[DFT (r2SCAN)] tetragonal Hf₄Ni₃As₈ [No. 115]: net magnetisation = 0.00 μB per formula unit
[HSE06+D3] 1T-GeS₂ [No. 164]: net magnetisation = 0.00 μB per formula unit